Calculated properties

Al2AuIn3Sb6 (space group Pmm2, orthorhombic) was studied in PBEsol, where its volume of the conventional unit cell equals 380.5 Å³ and its number of formula units Z equals 1.
Within SevenNet-l3i5 (machine-learned potential), Zr3HfCu2 (space group Cm, monoclinic) (remark: doubtful: it relaxed to a cell whose proportions differ from the given one's by over 8%) is found to have a volume of the conventional unit cell of 234.2 Å³ and a number of formula units Z of 2.
Within r2SCAN+rVV10, Ba2GeTe4 (space group Ama2, orthorhombic) is found to have a volume of the conventional unit cell of 1084 Å³, a number of atoms in the cell of 28 and a volume per atom of 38.72 Å³.
strontium hexafluorotitanate (space group R-3, rhombohedral) was studied in PBEsol, where its volume of the conventional unit cell (hexagonal axes, Z = 3) equals 467.6 Å³.